Q: What does r²SCAN+rVV10 give for the orthorhombic Sr$_{2}$GeSe$_{2}$S$_{2}$ (110) surface in Ama2 (Se-terminated, with S beneath)?
A: The outward relaxation of surface Se atoms relative to the slab center is -0.08 Å.

Task: estimate the r2SCAN meta-GGA result for the (101) surface of Na2ZnV2O7 in P-421m (ending in O (out of 3 O) over Na, 2 O (out of 3 O) and V).
Answer: outward relaxation of surface O atoms relative to the slab center 0.25 Å

Q: What does r2SCAN meta-GGA give for the monoclinic Sc$_{4}$Se$_{3}$S$_{2}$ (31-2) surface in C2/m (Sc$_{4}$Se$_{3}$S$_{2}$-terminated, with Sc$_{4}$Se$_{3}$S$_{2}$ beneath)?
A: The outward relaxation of surface Sc atoms relative to the slab center is -0.20 Å and the outward relaxation of surface Se atoms relative to the slab center is 0.12 Å.

Task: estimate the r²SCAN+rVV10 result for the orthorhombic KF·2H$_{2}$O (110) surface in Pmc2$_{1}$ (H-terminated, with 2 O beneath).
Answer: outward relaxation of surface H atoms relative to the slab center 0.12 Å

Task: estimate the r2SCAN meta-GGA result for the cubic NiAsSe (210) surface in P2$_{1}$3 (terminated by Se (out of AsSe), with half a layer of Ni, As (out of AsSe) and Ni beneath).
Answer: outward relaxation of surface Se atoms relative to the slab center -0.01 Å

Q: What does r2SCAN meta-GGA give for the orthorhombic MgSi$_{2}$B$_{12}$ (001) surface in Pnma (MgB$_{6}$-terminated, with Si beneath)?
A: The outward relaxation of surface Mg atoms relative to the slab center is 0.80 Å.

Task: estimate the r2SCAN meta-GGA result for the (001) surface of Cs2Na3TlO4 in P21/c (ending in Na over Na and O).
Answer: outward relaxation of surface Na atoms relative to the slab center -0.17 Å

Q: What does r2SCAN meta-GGA give for the orthorhombic MgCaSi (001) surface in Pnma (Ca-terminated, with Si beneath)?
A: The outward relaxation of surface Ca atoms relative to the slab center is -0.04 Å.

Q: What does r2SCAN meta-GGA give for the orthorhombic Pt$_{3}$Ge$_{2}$ (001) surface in Pnma (terminated by 2 Ge (out of Pt$_{4}$Ge$_{4}$), with Pt, Pt$_{4}$Ge$_{2}$ (out of Pt$_{4}$Ge$_{4}$) and Pt beneath)?
A: The outward relaxation of surface Ge atoms relative to the slab center is -0.07 Å.

Task: estimate the r2SCAN meta-GGA result for the monoclinic ordered NiGe$_{0.25}$Si$_{0.75}$ (100) surface in P2$_{1}$/m (terminated by half a layer of Ni, with 2 Si beneath).
Answer: outward relaxation of surface Ni atoms relative to the slab center -0.15 Å

Task: estimate the r2SCAN meta-GGA result for the orthorhombic NiCrP (210) surface in Pnma (P-terminated, with Cr beneath).
Answer: outward relaxation of surface P atoms relative to the slab center -0.01 Å

Q: What does r2SCAN meta-GGA give for the (010) surface of InNbO4 in C2/m (ending in InNbO4 over InNbO4)?
A: The outward relaxation of surface Nb atoms relative to the slab center is -0.11 Å and the outward relaxation of surface In atoms relative to the slab center is 0.03 Å.